First-principles data

La4Al2O9 [P21/c]; hybrid DFT (HSE06); unit cell volume (60 atoms): 944.4 Å³
Y5Ge3 [P63/mcm]; DFT-PBEsol; cell volume: 388.6 Å³; number of atoms in the cell: 16
Hg2TeSe [P-4m2]; Stillinger-Weber (force field); unit cell volume: 123.3 Å³; number of formula units Z: 1
CoCu2Ti [P4mm]; DFT-PBEsol; cell volume: 48.43 Å³; number of formula units Z: 1
LaPd2As2 [I4/mmm]; DFT-PBE; volume of the unit cell (10 atoms): 198.9 Å³
LiScRuGe [F-43m]; DFT (r2SCAN); volume of the unit cell (16 atoms): 237.9 Å³; volume per atom: 14.87 Å³
Nb2CAs MAX phase; RPBE; unit-cell volume (8 atoms): 117.2 Å³
IrAsSe [P213]; DFT-PBEsol; cell volume V: 209.3 Å³; number of atoms in the cell: 12
Zn(NH2)F [I212121]; r2SCAN+rVV10; cell volume (Z = 4): 199.0 Å³; volume per atom: 9.950 Å³
TiSn2O6 [P312]; rigid-ion Morse (force field); cell volume V (Z = 1): 102.6 Å³
Ag2Sn3Pb [Pn-3m]; DFT (r2SCAN); cell volume: 314.7 Å³; number of formula units Z: 2
Ba2AuAgAs2 [Amm2]; DFT-PBEsol; unit cell volume: 319.1 Å³; number of atoms in the cell: 12; volume per atom: 26.60 Å³
CsPd2F5 [Imma]; DFT (r2SCAN); volume of the unit cell: 550.4 Å³; number of atoms in the cell: 32; volume per atom: 17.20 Å³
Sr4Hf3O10 [I4/mmm]; DFT-PBE; cell volume V (Z = 2): 503.8 Å³; volume per atom: 14.82 Å³
HfZr3O8 [Pmmm]; SevenNet-l3i5 (machine-learned potential); unit cell volume (12 atoms): 135.1 Å³
K3Y2ScS6 [C2/m]; r2SCAN+rVV10; unit cell volume: 589.7 Å³; number of formula units Z: 2
Eu2IBr3 [P63mc]; r2SCAN+rVV10; unit-cell volume (12 atoms): 445.2 Å³
Ba2CuScO3Te [P4/nmm]; HSE06+D3; unit cell volume (Z = 2): 290.6 Å³; volume per atom: 18.16 Å³
Ca7Cd2Se3S6 [P-3m1]; r2SCAN+rVV10; conventional cell volume: 416.0 Å³; number of atoms in the cell: 18
Mg3MoN4 [Pmn21]; DFT (r2SCAN); volume of the unit cell: 204.5 Å³; number of formula units Z: 2
PtCoAl4 [I422]; MACE-MPA-0 (machine-learned potential); conventional cell volume (Z = 2): 181.5 Å³
YFeC2 [P4/nmm]; rVV10; cell volume V: 93.99 Å³; number of formula units Z: 2
RbPbBr3 (rubidium tribromoplumbate) [R-3c]; MACE-MPA-0 (machine-learned potential); unit-cell volume (hexagonal axes, 30 atoms): 1230 Å³
Ag6Al5GaO12 [P-31m]; MACE-MPA-0 (machine-learned potential); conventional cell volume: 280.3 Å³; number of formula units Z: 1; volume per atom: 11.68 Å³